Simulation summary

Q: What does DFT (PBEsol) give for Mo3N4Na (R3m, No. 160)?
A: The volume is 10 Å3/atom.